compound  space group  system  functional  result
orthorhombic Ga₄RuSr  #51  ruthenium-99 Mössbauer spectra  r2SCAN  isomer shift (IS) at the Ru site relative to Ru metal -0.35 mm/s; Ru quadrupole coupling constant 0.04 mm/s
tetragonal NiRuTi₄  #123  ruthenium-99 Mössbauer spectra  r2SCAN  isomer shift (IS) at the Ru site relative to Ru metal 0.06 mm/s; Ru quadrupole coupling constant 0.06 mm/s; ruthenium electric field gradient (Vzz) 0.79 ×10²¹ V/m²; (Vxx − Vyy)/Vzz at the Ru site 0.00
tetragonal Pt₄RhRu  #123  ruthenium-99 Mössbauer spectra  r2SCAN  isomer shift (IS) at the Ru site relative to Ru metal -0.25 mm/s; Ru quadrupole coupling constant -0.10 mm/s; ruthenium electric field gradient (Vzz) -1.23 ×10²¹ V/m²; (Vxx − Vyy)/Vzz at the Ru site 0.00
Sc4MgRu2Ga  R-3m  99Ru Mössbauer spectrum  r2SCAN  isomer shift (IS) at the Ru site relative to Ru metal 0.05 mm/s; Ru quadrupole coupling constant -0.11 mm/s; ruthenium electric field gradient (Vzz) -1.41 ×10²¹ V/m²; (Vxx − Vyy)/Vzz at the Ru site 0.00
Fr2RuF6  P-3m1  99Ru Mössbauer spectrum  r2SCAN  isomer shift (IS) at the Ru site relative to Ru metal -0.33 mm/s; Ru quadrupole coupling constant 1.95 mm/s; ruthenium electric field gradient (Vzz) 25.1 ×10²¹ V/m²; (Vxx − Vyy)/Vzz at the Ru site 0.09
tetragonal RhRu₂V₅  #139  ruthenium-99 Mössbauer spectra  r2SCAN  isomer shift (IS) at the Ru site relative to Ru metal 0.15 mm/s; Ru quadrupole coupling constant -0.68 mm/s; ruthenium electric field gradient (Vzz) -8.73 ×10²¹ V/m²; (Vxx − Vyy)/Vzz at the Ru site 0.45
Sr3Ru4Ge4  I-43m  99Ru Mössbauer spectrum  r2SCAN  isomer shift (IS) at the Ru site relative to Ru metal -0.41 mm/s; Ru quadrupole coupling constant -0.28 mm/s; ruthenium electric field gradient (Vzz) -3.67 ×10²¹ V/m²; (Vxx − Vyy)/Vzz at the Ru site 0.00
cubic Ga₂IrRu  #225  ruthenium-99 Mössbauer spectra  r2SCAN  isomer shift (IS) at the Ru site relative to Ru metal -0.67 mm/s; Ru quadrupole coupling constant 0.00 mm/s
orthorhombic LaMnRu  #74  ruthenium-99 Mössbauer spectra  r2SCAN  isomer shift (IS) at the Ru site relative to Ru metal -0.09 mm/s; Ru quadrupole coupling constant 1.18 mm/s; ruthenium electric field gradient (Vzz) 15.2 ×10²¹ V/m²; (Vxx − Vyy)/Vzz at the Ru site 0.27
orthorhombic Al₆Ni₅Ru  #65  ruthenium-99 Mössbauer spectra  r2SCAN  isomer shift (IS) at the Ru site relative to Ru metal -0.30 mm/s; Ru quadrupole coupling constant -0.12 mm/s; ruthenium electric field gradient (Vzz) -1.52 ×10²¹ V/m²; (Vxx − Vyy)/Vzz at the Ru site 0.42
cubic NbRuTaW  #216  ruthenium-99 Mössbauer spectra  r2SCAN  isomer shift (IS) at the Ru site relative to Ru metal 0.02 mm/s; Ru quadrupole coupling constant 0.00 mm/s
monoclinic O₃RuSr  #11  ruthenium-99 Mössbauer spectra  r2SCAN  isomer shift (IS) at the Ru site relative to Ru metal -0.25 mm/s; Ru quadrupole coupling constant 0.33 mm/s; ruthenium electric field gradient (Vzz) 4.27 ×10²¹ V/m²; (Vxx − Vyy)/Vzz at the Ru site 0.24
monoclinic Cu₂RuZn₈  #12  ruthenium-99 Mössbauer spectra  r2SCAN  isomer shift (IS) at the Ru site relative to Ru metal -0.60 mm/s; Ru quadrupole coupling constant 0.48 mm/s; ruthenium electric field gradient (Vzz) 6.13 ×10²¹ V/m²; (Vxx − Vyy)/Vzz at the Ru site 0.55
Ca4Ni2RuC5  C2/m  99Ru Mössbauer spectrum  r2SCAN  isomer shift (IS) at the Ru site relative to Ru metal -0.11 mm/s; Ru quadrupole coupling constant -1.53 mm/s; ruthenium electric field gradient (Vzz) -19.8 ×10²¹ V/m²; (Vxx − Vyy)/Vzz at the Ru site 0.92